At the SCAN level, Ba3GaTe4I (space group #140) shows a magnetic moment of 0.00 μB/formula unit.

According to DFT-r2SCAN, Tm3AlS6 (space group #146) (remark: 4f moments left out) has a magnetic moment of 0.00 μB/formula unit.